PET-OMat, harmonic, on a structure that the potential relaxed and DFT didn't gives Ni2HfO5 [Pbam] an upper-to-lower edge frequency ratio of the lowest phonon band gap (machine-learning potential, 1 if no gap) of 1.02, a zero-point energy from a machine-learned potential of 70.6 meV/atom and a S_vib (298 K, MLIP) of 139.2 J/(mol K).

PBEsol+DMFT gives Nb2TiMo [P4/mmm] (on the lattice of Nb2WMo) an electronic heat capacity coefficient of 15.036 mJ/(mol K²).

r²SCAN gives Ba2Pt6GaSn [C2/m] an energy above the hull (EAH) of 55 meV/atom, a cohesive energy Ec of 5.18 eV/atom, a density of states at the Fermi energy of 0.32 per eV per atom, a bare linear specific-heat coefficient γb of 7.6 mJ/(mol K²), a ρ of 11.79 g/cc and a formation energy with SOC of -0.707 eV/atom.

r²SCAN+rVV10 predicts that La3ZnO [Imma] has a vibrational entropy S_vib at T = 50 K of 38.5 J/(mol K), a vibrational entropy S_vib at T = 100 K of 90.5 J/(mol K), a vibrational entropy S_vib at T = 200 K of 161.0 J/(mol K), a vibrational entropy S_vib at T = 298 K of 207.0 J/(mol K), a vibrational entropy S_vib at T = 600 K of 292.0 J/(mol K) and a vibrational entropy S_vib at T = 1000 K of 355.0 J/(mol K).

PBEsol+DMFT predicts that LaAgNiZn [R3m] has an electronic heat capacity coefficient of 7.104 mJ/(mol K²).

r²SCAN predicts that SrCu3Ru4O12 [Im-3] has a vibrational entropy S_vib at T = 50 K of 12 J/(mol K), a vibrational entropy S_vib at T = 100 K of 70 J/(mol K), a vibrational entropy S_vib at T = 200 K of 222 J/(mol K), a vibrational entropy S_vib at T = 298 K of 362 J/(mol K), a vibrational entropy S_vib at T = 600 K of 664 J/(mol K) and a vibrational entropy S_vib at T = 1000 K of 908 J/(mol K).

r²SCAN gives K2UTe3O12 [R-3m] an energy above the hull (EAH) of 42 meV/atom, a cohesive energy Ec of 4.41 eV/atom, a density of states at the Fermi energy of 0.09 per eV per atom, a bare linear specific-heat coefficient γb of 3.8 mJ/(mol K²), a ρ of 5.04 g/cc and a formation energy with SOC of -1.733 eV/atom.

r²SCAN predicts that NaI3O8 [P-4] has a heat capacity at 50 K and constant volume of 61 J/(mol K), a heat capacity at 100 K and constant volume of 125 J/(mol K), a heat capacity at 200 K and constant volume of 197 J/(mol K), a heat capacity at 298 K and constant volume of 235 J/(mol K), a heat capacity at 600 K and constant volume of 278 J/(mol K) and a heat capacity at 1000 K and constant volume of 290 J/(mol K).

r²SCAN+rVV10 gives SrRhPdBi2 [P21/m] an energy above the hull (EAH) of 18 meV/atom, a cohesive energy Ec of 4.02 eV/atom, a density of states at the Fermi energy of 0.57 per eV per atom, a bare linear specific-heat coefficient γb of 6.75 mJ/(mol K²), a ρ of 9.73 g/cc and a formation energy with SOC of -0.519 eV/atom.

r²SCAN gives SrMoO4 [P2_1/c] a heat capacity at 50 K and constant volume of 31.8 J/(mol K), a heat capacity at 100 K and constant volume of 64.8 J/(mol K), a heat capacity at 200 K and constant volume of 97.8 J/(mol K), a heat capacity at 298 K and constant volume of 114.6 J/(mol K), a heat capacity at 600 K and constant volume of 136.8 J/(mol K) and a heat capacity at 1000 K and constant volume of 144.6 J/(mol K). As measured, SrMoO4 (I41/a) has a heat capacity of 117.1 J/(mol K) (298 K).

r²SCAN gives Sr2Ir3CuGa4 [P-4m2] an energy above the hull (EAH) of 50 meV/atom, a cohesive energy Ec of 4.57 eV/atom, a density of states at the Fermi energy of 0.44 per eV per atom, a bare linear specific-heat coefficient γb of 10.4 mJ/(mol K²), a ρ of 9.58 g/cc and a formation energy with SOC of -0.528 eV/atom.

first-order quasi-harmonic phonons in HSE06 (with r²SCAN's k-mesh correction) gives La3YO6 [R-3] a Reuss bound on the bulk modulus at 300 K calculated with the HSE06 hybrid functional of 121.4 GPa, an average linear CTE (300–1000 K, HSE06) of 8.5 10⁻⁶/K, a HSE06 direction-averaged linear CTE at 300 K of 7.6 10⁻⁶/K, a Grüneisen γ (300 K, HSE06) of 1.39, an isobaric molar heat capacity at 300 K using the HSE06 hybrid functional of 215 J/(mol K) and a thermal pressure coefficient γV at 300 K calculated with HSE06 of 2.82 MPa/K.

r²SCAN+rVV10 gives K2CaThSe4 [P2/m] a heat capacity at 50 K and constant volume of 80.0 J/(mol K), a heat capacity at 100 K and constant volume of 150.4 J/(mol K), a heat capacity at 200 K and constant volume of 184.8 J/(mol K), a heat capacity at 298 K and constant volume of 192.8 J/(mol K), a heat capacity at 600 K and constant volume of 197.6 J/(mol K) and a heat capacity at 1000 K and constant volume of 199.2 J/(mol K).

r²SCAN gives KUO3I [P2_1/m] a heat capacity at 50 K and constant volume of 50.4 J/(mol K), a heat capacity at 100 K and constant volume of 83.4 J/(mol K), a heat capacity at 200 K and constant volume of 113.4 J/(mol K), a heat capacity at 298 K and constant volume of 127.2 J/(mol K), a heat capacity at 600 K and constant volume of 142.2 J/(mol K) and a heat capacity at 1000 K and constant volume of 147.0 J/(mol K).

r²SCAN predicts that Mg5In [P-62m] has an energy above the hull (EAH) of 17 meV/atom, a cohesive energy Ec of 1.88 eV/atom, a density of states at the Fermi energy of 0.46 per eV per atom, a bare linear specific-heat coefficient γb of 6.54 mJ/(mol K²) and a ρ of 2.91 g/cc.

PBEsol+DMFT predicts that Co2Al2Si [P-3m1] has an electronic heat capacity coefficient of 8.885 mJ/(mol K²).

r²SCAN gives Y3Fe7Al2 [R-3m] an energy above the hull (EAH) of 39 meV/atom, a cohesive energy Ec of 4.48 eV/atom, a density of states at the Fermi energy of 0.64 per eV per atom, a bare linear specific-heat coefficient γb of 18.0 mJ/(mol K²) and a ρ of 6.06 g/cc.

r²SCAN gives Sr2Au3Ga2 [Cmcm] an energy above the hull (EAH) of 12 meV/atom, a cohesive energy Ec of 3.49 eV/atom, a density of states at the Fermi energy of 0.37 per eV per atom, a bare linear specific-heat coefficient γb of 6.16 mJ/(mol K²), a ρ of 9.23 g/cc and a formation energy with SOC of -0.709 eV/atom.

r²SCAN predicts that Al3O3N [Pnma] has a vibrational entropy S_vib at T = 50 K of 0.7 J/(mol K), a vibrational entropy S_vib at T = 100 K of 6.3 J/(mol K), a vibrational entropy S_vib at T = 200 K of 36.4 J/(mol K), a vibrational entropy S_vib at T = 298 K of 72.8 J/(mol K), a vibrational entropy S_vib at T = 600 K of 167.3 J/(mol K) and a vibrational entropy S_vib at T = 1000 K of 249.2 J/(mol K).

r²SCAN predicts that WNi3Pd2 [Cmmm] has an energy above the hull (EAH) of 87 meV/atom, a cohesive energy Ec of 5.01 eV/atom, a density of states at the Fermi energy of 0.55 per eV per atom, a bare linear specific-heat coefficient γb of 7.80 mJ/(mol K²), a ρ of 12.41 g/cc and a formation energy with SOC of 0.012 eV/atom.

r²SCAN+rVV10 gives amorphous SiO2–Li2O (83 mol% SiO2, 17 mol% Li2O) (remark: a learned potential made the glass) a S_vib(300 K) of 1.74 k_B per atom and a zero-point vibrational energy (ZPVE) of 98.7 meV/atom.

harmonic phonons in HSE06 (as a correction to r²SCAN's) predicts that Sr4Ta2O9 [P-3c1] has a vibrational contribution to the entropy at T = 298 K at the HSE06 level of 351 J/(mol K), a heat capacity at 298 K in the harmonic approximation (HSE06) of 300 J/(mol K), an ω_upper/ω_lower of the lowest phonon gap (HSE06, 1 if none) of 1.03, a HSE06 hybrid-functional frequency of the top Gamma-point mode excluding the LO shift of 770 cm⁻¹, a minimum phonon frequency ω_min from the HSE06 hybrid functional (negative if imaginary, otherwise 0) of 0 cm⁻¹ and a HSE06 frequency of the softest zone-centre optic mode (negative when imaginary) of 50 cm⁻¹.

PBEsol+DMFT gives CaCuOSe [P4/nmm] (on the lattice of CaCuOTe) an electronic heat capacity coefficient of 6.524 mJ/(mol K²).

PBEsol+DMFT predicts that VP2 [C2/m] has an electronic heat capacity coefficient of 0.984 mJ/(mol K²).

r²SCAN gives valentinite (Sb2O3) a heat capacity at 50 K and constant volume of 27.0 J/(mol K), a heat capacity at 100 K and constant volume of 52.0 J/(mol K), a heat capacity at 200 K and constant volume of 83.0 J/(mol K), a heat capacity at 298 K and constant volume of 100.0 J/(mol K), a heat capacity at 600 K and constant volume of 117.0 J/(mol K) and a heat capacity at 1000 K and constant volume of 122.0 J/(mol K). In experiments on it, the heat capacity is 101.3 J/(mol K) (orthorhombic, 298 K).

r²SCAN predicts that Pd2Sn alloyed with Ni at 8 of 16 Pd positions has an excess volume relative to the pure elements of -14.63 %, a ΔfH of -0.3533 eV/atom and an E(compound) − E(competing phases) of 0.0465 eV/atom.

PBEsol+DMFT gives Cr2Co [Fd-3m] an electronic heat capacity coefficient of 9.714 mJ/(mol K²).

r²SCAN predicts that HfRhZnAl [F-43m] has an energy above the hull (EAH) of 79 meV/atom, a cohesive energy Ec of 4.88 eV/atom, a density of states at the Fermi energy of 0.33 per eV per atom, a bare linear specific-heat coefficient γb of 3.08 mJ/(mol K²), a ρ of 9.97 g/cc and a formation energy with SOC of -0.663 eV/atom.

r²SCAN+rVV10 predicts that AuAlTe [C2/m] has a vibrational entropy S_vib at T = 50 K of 21.0 J/(mol K), a vibrational entropy S_vib at T = 100 K of 49.2 J/(mol K), a vibrational entropy S_vib at T = 200 K of 89.7 J/(mol K), a vibrational entropy S_vib at T = 298 K of 116.7 J/(mol K), a vibrational entropy S_vib at T = 600 K of 167.1 J/(mol K) and a vibrational entropy S_vib at T = 1000 K of 205.2 J/(mol K).

PBEsol+DMFT predicts that TaRu5Si4 [P4/mmm] has an electronic heat capacity coefficient of 8.58 mJ/(mol K²).

r²SCAN predicts that V6InSn [Pm-3] has an energy above the hull (EAH) of 26 meV/atom, a cohesive energy Ec of 4.28 eV/atom, a density of states at the Fermi energy of 0.86 per eV per atom, a bare linear specific-heat coefficient γb of 16.16 mJ/(mol K²), a ρ of 7.01 g/cc and a formation energy with SOC of -0.068 eV/atom.

PBEsol+DMFT gives CrCo3 [Pm-3m] an electronic heat capacity coefficient of 19.768 mJ/(mol K²).